CsMnHP₃O₁₀ (C2, monoclinic) / r2SCAN+U / density 3.13 g/cm³
GeH3Cl (Cmc21) / r2SCAN+rVV10 / field gradient Vzz (Ge) 27.9 ×10²¹ V/m² / field gradient's asymmetry (Ge) 0.01 / quadrupole coupling size (Ge) 132 MHz / highest NQR line (Ge) 22.1 MHz / field gradient Vzz (Cl) 19.6 ×10²¹ V/m² / field gradient's asymmetry (Cl) 0.12
5H-CaAlSi / r2SCAN / permittivity at 633 nm (ε1) 5.4 / permittivity at 633 nm (ε2) 9.6
Zr₄BiSb (I4mm, tetragonal) / r2SCAN / permittivity at 633 nm (ε1) -1.9 / permittivity at 633 nm (ε2) 15
ScNiCuIn (F4̄3m, cubic) / r2SCAN / elastic constant (C11) 162 GPa / elastic constant (C12) 98.7 GPa / elastic constant (C44) 74.8 GPa
cubic ZnS(110)/TiS₃(101̄) heterointerface / r2SCAN+rVV10 with HSE06 band edges / valence offset (film less substrate) -0.926 eV / conduction offset (film less substrate) 1.39 eV
BaGeO₃ (R3̄, rhombohedral), +1% biaxial strain in the (11-20) plane / PBEsol / volume 14.2 Å³/atom
Na₃Li₃Cr₂F₁₂ garnet / r2SCAN+U / mean Bader charge (Na) 0.91 e / mean Bader charge (Li) 0.91 e / mean Bader charge (Cr) 2.06 e / mean Bader charge (F) -0.80 e
NiIn₂Te₄ (P1, triclinic) / r2SCAN+rVV10 / magnetic moment 0.00 μB/atom
Sr4NiRe2O12 (R-3m) / r2SCAN+U / electrons per atom (filled shells, Ni 3d) 8.1 / band centre from the valence band top (filled shells, Ni 3d) -2.28 eV / electrons per atom (filled shells, Re 5d) 3.8 / band centre from the valence band top (filled shells, Re 5d) -5.24 eV / electrons per atom (filled shells, O 2p) 5.0 / band centre from the valence band top (filled shells, O 2p) -2.45 eV
GaN/AlGaN (Al fraction 0.375) heterojunction, (0001) orientation, at the in-plane lattice constant of In₀.₁₂₅Al₀.₈₇₅N / HSE06 with spin–orbit coupling / electron barrier from the first layer into the second 0.426 eV / calculated first layer's gap 3.272 eV / calculated second layer's gap 4.009 eV
La₄Ga₆O₁₅ (Ima2, orthorhombic) / r2SCAN / formation energy -2.78 eV/atom
rhombohedral Y₂Fe₁₇, (101̄1) facet / r2SCAN / surface energy 1.90 J/m2
Cs₂CrP₃O₁₀ (P2₁/c, monoclinic) / r2SCAN+U shifted to the HSE06 gap / refractive index at long wavelengths 1.59 / electronic permittivity 2.54 / refractive index at 589 nm 1.61 / birefringence at long wavelengths 0.018 / birefringence at 589 nm 0.020 / Abbe number 60
Cd₇ZnTe₈ (F4̄3m, cubic), electron carriers / HSE06 with spin–orbit coupling / highest power factor over relaxation time (300 K) 1.2 ×10¹⁰ W/(m K² s) / highest power factor over relaxation time (600 K) 3.4 ×10¹⁰ W/(m K² s) / highest power factor over relaxation time (900 K) 6.1 ×10¹⁰ W/(m K² s)
V₂MoAu (P4/nmm, tetragonal) / HSE06 (remark: doubtful: it includes the strain energy of another functional's geometry) / formation energy -0.08 eV/atom
BaCa₂Al (P4/mmm, tetragonal) / r2SCAN / formation energy -0.07 eV/atom
Sc₂Co₃Ga (R3̄m, rhombohedral) / LDA / lowest optical phonon at the zone centre (negative if imaginary) 105.8 cm⁻¹
W₂O₃(PO₄)₂ (P2₁/m, monoclinic) / r2SCAN / electron effective mass 9.50 m_e
Cd₂Zn₄S₅Se (R3m, rhombohedral) / LDA / hole mass (harmonic mean over directions) 0.333 m_e
SnHPO4 (P21/c) / r2SCAN+rVV10 / electron mass (at 8° from c) 0.61 m_e / electron mass (at 8° from the normal to the bc plane) 0.78 m_e / electron mass (along b) 1.1 m_e
CsNiTiOF₅ (Imma, orthorhombic) / r2SCAN+U / formation energy -3.06 eV/atom
Nb2Rh3In2 (R-3m) / r2SCAN / electrons per atom (filled shells, Nb 4d) 4.0 / band centre from the Fermi level (filled shells, Nb 4d) -3.27 eV / electrons per atom (filled shells, Rh 4d) 8.2 / band centre from the Fermi level (filled shells, Rh 4d) -3.50 eV / electrons per atom (filled shells, In 5s) 1.1 / band centre from the Fermi level (filled shells, In 5s) -6.49 eV
La3Ga2Ge3 (I4cm) / r2SCAN / states at the Fermi level per eV per atom of its element (La 5d) 0.47 / states at the Fermi level per eV per atom of its element (La 4f) 0.11 / states at the Fermi level per eV per atom of its element (Ga 4s) 0.056 / states at the Fermi level per eV per atom of its element (Ga 4p) 0.23 / states at the Fermi level per eV per atom of its element (Ge 4s) 0.013 / states at the Fermi level per eV per atom of its element (Ge 4p) 0.44